Calculated properties

With DFT (r2SCAN), we obtain for Sc4CO (Imma) a K_0 of 102 GPa.

Calculations on LaAg2In2 (I4/mmm) with DFT (r2SCAN) yield a ρλ along the worst axis of 20.0 ×10⁻¹⁶ Ω m².

Calculations on a (100)-oriented TbAg2In surface (Fm-3m) (TbIn-terminated, with 2 Ag beneath) with DFT (r2SCAN) yield a work function of 3.62 eV.

Calculations on V4Mn5Ru (P4/mmm) with DFT (r2SCAN) yield an imaginary dielectric function ε_2 (interband only) at 3 eV of 27 and an imaginary dielectric function ε_2 (interband only) at 5 eV of 9.5.